Calculated properties

Task: estimate the r²SCAN result for trirutile MgTa2O6 (110) (outermost layer 2 O, subsurface O, from the bulk band edges).
Answer: surface ionization potential 7.8 eV

Task: estimate the HSE result for a sheet of Cu2CrS4 (space group P-42m) (2 layers) (remark: doubtful: the run may have ended in a false, metastable or unconverged electronic or spin state).
Answer: surface ionization potential 6.0 eV

Q: What does r2SCAN+rVV10 give for AuAlSe2 (211) (space group P42/m) (outermost layer Al, subsurface Se, from the bulk band edges)?
A: The surface ionization potential is 6.3 eV.

Q: What does HSE give for BaIn2Te2S2 (010) (space group Cccm) (outermost layer half a plane of Ba, subsurface S, from the bulk band edges)?
A: The surface ionization potential is 4.4 eV.

Task: estimate the vdW-DF-C09 result for In3PAs2 (100) (space group Imm2) (6.4 Å film).
Answer: surface ionization potential 5.0 eV

Task: estimate the HSE result for SrCaZnAs2 (100) (space group Cmc21) (outermost layer SrCaZnAs2, subsurface SrCaZnAs2, from the bulk band edges).
Answer: surface ionization potential 4.0 eV

Task: estimate the r2SCAN+U result for FeVMoO7 (010) (space group P-1).
Answer: surface ionization potential 7.7 eV

Q: What does GGA-PBEsol give for Ga2Al2NP3 (11-20) (space group R3m) (3.7 Å film)?
A: The surface ionization potential is 5.9 eV.

Q: What does r2SCAN+rVV10 give for the (100) surface of orthorhombic Bi2Se3 (space group Pnma) (ending in Se over Bi, from the bulk band edges)?
A: The surface ionization potential is 5.5 eV.

Task: estimate the r2SCAN+U result for the (110) surface of FeIn(AsO4)2 (space group I-4m2) (ending in 2 O over FeAs, from the bulk band edges).
Answer: surface ionization potential 8.8 eV

Q: What does HSE give for Cs2Ni(NO3)4 (010) (space group P-1) (outermost layer half a plane of O, subsurface half a plane of O, half a plane of O, N, half a plane of O and N, from the bulk band edges)?
A: The surface ionization potential is 8.3 eV.

Q: What does r²SCAN give for KSc2F7 (110) (space group Cmmm)?
A: The surface ionization potential is 9.0 eV.

Q: What does HSE give for Ba2ZrVO6 (110) (space group I4/mmm) (outermost layer ZrVO4, subsurface Ba2O2, from the bulk band edges)?
A: The surface ionization potential is 6.2 eV.

Q: What does HSE give for rock-salt PbTe (100) (outermost layer PbTe, subsurface PbTe, from the bulk band edges)?
A: The surface ionization potential is 4.9 eV.
In experiments on PbTe (Fm-3m), the surface ionisation energy is 5 eV (sum of gap and electron affinity).

Q: What does HSE give for Ag4Bi2O5 (100) (space group Pnna) (outermost layer O, subsurface Ag, from the bulk band edges)?
A: The surface ionization potential is 6.9 eV.

Q: What does r²SCAN give for ilmenite CdSnO3 (0001) (space group R-3) (outermost layer Cd, subsurface 3 O, from the bulk band edges)?
A: The surface ionization potential is 6.4 eV.